Computed values

DFT (PBEsol) gives LuIr2Al3 (P6/mmm) a formation energy of -0.78 eV per atom.
r2SCAN meta-GGA gives NbNiRhZn (I-4m2) a resistivity times mean free path along worst axis of 66.3 ×10⁻¹⁶ Ω m².
r2SCAN meta-GGA predicts that SrY3Rh8 (R3m) has an elastic constant (C11) of 239 GPa, an elastic constant (C12) of 116 GPa, an elastic constant (C13) of 106 GPa, an elastic constant (C33) of 247 GPa, an elastic constant (C44) of 52.6 GPa and an elastic constant (C14) of -12.7 GPa.
r²SCAN+U predicts that Rb3Cu2InF9 (C2/m) has a plasma frequency of 0.32 eV, a rms Fermi velocity of 1.25 ×10⁵ m/s, a resistivity times mean free path of 752 ×10⁻¹⁶ Ω m², a lowest plasma frequency of 0.18 eV, a highest plasma frequency of 0.49 eV and a resistivity times mean free path along best axis of 374 ×10⁻¹⁶ Ω m².
r2SCAN meta-GGA gives Y2Mn3FeSi4 (P-4m2) an elastic constant (C11) of 157 GPa, an elastic constant (C12) of 69.2 GPa, an elastic constant (C13) of 54.7 GPa, an elastic constant (C33) of 200 GPa, an elastic constant (C44) of 80.4 GPa and an elastic constant (C66) of 74.9 GPa.
HSE06 + SOC predicts that electrons in Rb2C6O4Br2·2H2O (P21/c) (remark: The electrons are so heavy that they may hop rather than move in bands, which the calculation assumes) has a highest power factor over relaxation time (300 K) of 5.0 ×10¹⁰ W/(m K² s), a highest power factor over relaxation time (600 K) of 5.9 ×10¹⁰ W/(m K² s) and a highest power factor over relaxation time (900 K) of 5.6 ×10¹⁰ W/(m K² s).
r²SCAN with HSE06 band edges predicts that Ca on Y's site in YMgInS4 (Imma) (remark: further charges may be stable) has a zero phonon line (electron capture at charge 0) of 1.25 eV, a relaxation energy (electron capture at charge 0) of 0.60 eV, a mean phonon energy (electron capture at charge 0) of 25 meV, a lower bound on the Huang Rhys factor (electron capture at charge 0) of 24.4, a classical barrier to nonradiative capture (electron capture at charge 0) of 0.17 eV and an emission peak if radiative (electron capture at charge 0) of 0.64 eV.
r2SCAN meta-GGA predicts that niobium pyrophosphate (NbP2O7) (P21) has an elastic constant (C11) of 150 GPa, an elastic constant (C12) of 64.9 GPa, an elastic constant (C13) of 49.9 GPa, an elastic constant (C22) of 99.5 GPa, an elastic constant (C23) of 70.9 GPa and an elastic constant (C33) of 84.2 GPa.